Simulation summary

Task: estimate the r2SCAN+rVV10 result for SnNpTlSe3 [P2_1/m].
Answer: other spins edge below the valence band top 0.41 eV and other spins edge above the conduction band bottom 0.02 eV